Al2AuTi3 (P4/mmm, No. 123) was studied in optPBE-vdW, where its unit cell volume equals 99.28 Å³ and its number of formula units Z equals 1. Within PBE, HgPb3Se4 (R-3m, No. 166) is found to have a unit cell volume (hexagonal axes, 24 atoms) of 685.3 Å³. Within r²SCAN, fluorite O2Ti (Fm-3m, No. 225) is found to have a unit cell volume of 110.2 Å³ and a number of formula units Z of 4. HfZr2N3 (P-3m1) was studied in r²SCAN, where its unit cell volume equals 142.6 Å³ and its number of atoms in the cell equals 12.